Calculated properties

According to DFT-PBE, zincblende aluminum nitride has a unit cell volume (8 atoms) of 85.79 Å³.
According to DFT-PBEsol, cubic RbCdF3 [Pm-3m] has a unit cell volume (Z = 1) of 86.47 Å³.
At the DFT-PBEsol level, Pt₃Mg₇ [#229] shows a unit cell volume of 782.9 Å³, a number of formula units Z of 4 and a volume per atom of 19.57 Å³.
According to DFT-PBE, Ba₂SrZrTi₂O₉ [#65] has a unit cell volume (Z = 2) of 405.0 Å³.
According to rev-vdW-DF2, Mo₂Se₃Te [#156] has a unit cell volume of 129.7 Å³, a number of atoms in the cell of 6 and a volume per atom of 21.62 Å³.
At the r2SCAN+rVV10 level, Ba2Ta4Se3S5 [Pm] shows a unit cell volume of 317.8 Å³ and a number of formula units Z of 1.
At the MACE-MPA-0 (machine-learned potential) level, LuScTi₄Co₆ [#139] shows a unit cell volume of 341.3 Å³, a number of formula units Z of 2 and a volume per atom of 14.22 Å³.
At the LAK level, MgCu₂ [#227] shows a unit cell volume (24 atoms) of 353.0 Å³.
According to optPBE-vdW, YLuS₃ [#63] has a unit cell volume (Z = 4) of 446.3 Å³ and a volume per atom of 22.31 Å³.
At the MACE-MPA-0 (machine-learned potential) level, WMoC [#33] shows a unit cell volume (Z = 4) of 151.1 Å³.
According to DFT (LDA), WAlSe₄ [#12] has a unit cell volume (Z = 4) of 484.5 Å³.
According to rev-vdW-DF2, Cu2OF2 [C2/m] has a unit cell volume of 234.6 Å³ and a number of formula units Z of 4.